DFT results

Q: What does r2SCAN give for Rb<sub>2</sub>Sn<sub>2</sub>Ge<sub>2</sub>O<sub>7</sub> in P-3m1, No. 164?
A: The electron mass (in the ab plane) is 0.49 m_e and the electron mass (along c) is 1.4 m_e.

Q: What does r2SCAN give for AgCuAl<sub>2</sub>Se<sub>4</sub> in I-42m, No. 121?
A: The electron mass (in the ab plane) is 0.15 m_e and the electron mass (along c) is 0.22 m_e.

Q: What does r2SCAN give for K<sub>2</sub>Li<sub>2</sub>ZrSe<sub>4</sub> in C2/m, No. 12?
A: The electron mass (along b) is 0.26 m_e and the electron mass (along c) is 0.73 m_e.

Task: estimate the r2SCAN result for GdBiO<sub>2</sub>S in P3m1, No. 156.
Answer: electron mass (in the ab plane) 0.64 m_e and electron mass (along c) 0.77 m_e

Task: estimate the r2SCAN result for Na<sub>2</sub>NdHoO<sub>4</sub> in I-4m2, No. 119.
Answer: electron mass (in the ab plane) 0.46 m_e and electron mass (along c) 0.34 m_e

Q: What does r2SCAN+rVV10 give for C15H11CrNO3 in P-1?
A: The electron mass (at 6° from [1−10]) is 5.9 m_e, the electron mass (at 15° from [111]) is 14 m_e and the electron mass (at 11° from c) is 29 m_e.

Task: estimate the r2SCAN+U result for V<sub>3</sub>Mo(PO<sub>4</sub>)<sub>6</sub> in P1, No. 1.
Answer: electron mass (at 9° from b) 5.9 m_e, electron mass (at 7° from [10−1]) 9.2 m_e and electron mass (at 25° from the normal to the bc plane) 24 m_e

Q: What does r2SCAN+rVV10 give for CsAgPu<sub>2</sub>S<sub>4</sub> in Cmcm, No. 63?
A: The electron mass (along a) is 4.1 m_e, the electron mass (along c) is 8.7 m_e and the electron mass (along b) is 9.7 m_e.

Q: What does r2SCAN give for Ba<sub>2</sub>ReH<sub>7</sub> in Fmm2, No. 42?
A: The electron mass (along c) is 0.69 m_e, the electron mass (along b) is 0.81 m_e and the electron mass (along a) is 2.0 m_e.

Q: What does r2SCAN+U give for Ra<sub>2</sub>MnPaO<sub>6</sub> in I4/mmm, No. 139?
A: The electron mass (in the ab plane) is 1.0 m_e.

Task: estimate the r2SCAN+rVV10 result for Tl<sub>4</sub>RhSbCl<sub>12</sub> in P4/mmm, No. 123.
Answer: electron mass (in the ab plane) 0.79 m_e and electron mass (along c) 1.1 m_e

Q: What does r2SCAN give for Cs<sub>3</sub>AcTa<sub>2</sub>O<sub>8</sub> in P-3m1, No. 164?
A: The electron mass (in the ab plane) is 0.44 m_e and the electron mass (along c) is 0.51 m_e.

Q: What does r2SCAN give for AgNbO<sub>3</sub> in R-3, No. 148?
A: The electron mass (in the ab plane) is 4.4 m_e and the electron mass (along c) is 0.96 m_e.

Q: What does r2SCAN+rVV10 give for KCuP<sub>2</sub>Se<sub>5</sub> in P2<sub>1</sub>/c, No. 14?
A: The electron mass (along b) is 0.96 m_e, the electron mass (at 5° from c) is 1.5 m_e and the electron mass (at 5° from the normal to the bc plane) is 7.8 m_e.

Q: What does r2SCAN give for CaBiGa<sub>2</sub>O<sub>6</sub> in R3, No. 146?
A: The electron mass (in the ab plane) is 0.63 m_e and the electron mass (along c) is 1.0 m_e.

Task: estimate the r2SCAN result for BaTi<sub>4</sub>O<sub>9</sub> in Pmmn, No. 59.
Answer: electron mass (along a) 1.1 m_e, electron mass (along c) 4.9 m_e and electron mass (along b) 5.6 m_e